{"formula": "YAl5N6", "sg": "P-3m1", "xc": "PET-OMAD-S (machine-learned potential)", "unit cell volume [Å³]": 111.0, "number of formula units Z": 1}
{"formula": "GeSi7", "sg": "C2/m", "xc": "DFT (r2SCAN)", "unit cell volume [Å³]": 652.8, "number of formula units Z": 4}
{"formula": "TaVCu6Zn4", "sg": "I4/mmm", "xc": "HISS", "unit cell volume [Å³]": 315.8, "number of atoms in the cell": 24}
{"formula": "Hf2VPd2", "sg": "I4/mmm", "xc": "DFT (r2SCAN)", "unit cell volume [Å³]": 176.4, "number of atoms in the cell": 10}
{"formula": "ScAl2CON", "sg": "R3m", "xc": "DFT (r2SCAN)", "unit cell volume (hexagonal axes) [Å³]": 200.9, "number of atoms in the cell": 18, "volume per atom [Å³]": 11.16}
{"formula": "Ti4InAl", "sg": "P-6m2", "xc": "DFT-PBEsol", "unit cell volume [Å³]": 102.1, "number of atoms in the cell": 6}
{"formula": "Mg4Se3S", "sg": "Cmmm", "xc": "r2SCAN+rVV10", "unit cell volume [Å³]": 312.0, "number of formula units Z": 2}
{"formula": "RbTlS", "sg": "R3m", "xc": "DFT (r2SCAN)", "unit cell volume (hexagonal axes, Z = 3) [Å³]": 309.2}